Simulation summary

RbSeS<sub>4</sub> (P-1) / AFQMC on cohesion (with the RPA's size correction) / AFQMC atomization energy per atom 2.925 eV per atom / correlation fraction of the cohesive energy (E<sub>coh</sub>^corr/E<sub>coh</sub>) 59 %
layered antiperovskite Li<sub>7</sub>O<sub>2</sub>Br<sub>3</sub> (I4/mmm) / AFQMC on cohesion (with the RPA's size correction) / AFQMC atomization energy per atom 3.68 eV per atom / correlation fraction of the cohesive energy (E<sub>coh</sub>^corr/E<sub>coh</sub>) 32 %